Simulation summary

Crystal & Space group & Theory & n at 589 nm along the indicatrix axis 34° from the crystallographic c axis & n (λ = 589 nm, E at 57° to a) & Refractive index n at 34° from [010] (λ = 589 nm) \\
\hline
triclinic C$_9$H$_{10}$Cl$_2$N$_2$ & P$\bar{1}$ & r²SCAN+rVV10 shifted to the HSE06 gap & 1.65 & 1.99 & 2.16 \\